When molybdenum phosphide (MoP2) (Cmc21) is calculated with HSE06 hybrid DFT, the cell volume V (Z = 4) is 172.7 Å³ and the volume per atom is 14.39 Å³.

We ran r2SCAN meta-GGA on WC-type NV and found that its volume of the unit cell (2 atoms) is 16.96 Å³ and its volume per atom is 8.480 Å³.

We ran r2SCAN meta-GGA on AsBe2P3Sr2 (Imm2) and found that its unit cell volume is 311.4 Å³ and its number of formula units Z is 2.

We ran r2SCAN meta-GGA on potassium cadmium thorium telluride (K2CdThTe4) (P2/m) and found that its unit cell volume is 292.9 Å³ and its number of formula units Z is 1.

When KScRu2O6 (P4/mmm) is calculated with SevenNet-l3i5 (machine-learned potential), the conventional cell volume (Z = 1) is 118.7 Å³ and the volume per atom is 11.87 Å³.

When TiAl4 (R-3m) is calculated with PET-OMAD-S (machine-learned potential), the unit cell volume (hexagonal axes) is 242.9 Å³, the number of formula units Z is 3 and the volume per atom is 16.19 Å³.

When CdHgZn2Se4 (Amm2) is calculated with DFT (PBEsol), the unit-cell volume is 403.9 Å³ and the number of formula units Z is 2.

When zinc indium aluminum oxide (Zn2InAl3O8) (Cm) is calculated with MACE-MPA-0+D3(BJ) (machine-learned potential), the unit cell volume (28 atoms) is 297.1 Å³.

When BaSbAsO6 (P-31m) is calculated with OFR2, the unit cell volume (Z = 2) is 264.0 Å³.

When La2Ni4Al5 intermetallic (Fmmm) is calculated with r2SCAN meta-GGA, the volume of the conventional unit cell is 769.6 Å³, the number of atoms in the cell is 44 and the volume per atom is 17.49 Å³.

When In4S2Se3 (C2/m) is calculated with r²SCAN+rVV10, the unit cell volume (18 atoms) is 438.3 Å³ and the volume per atom is 24.35 Å³.

When NiAs-type PtSn is calculated with SOGGA, the cell volume V is 79.21 Å³ and the number of formula units Z is 2.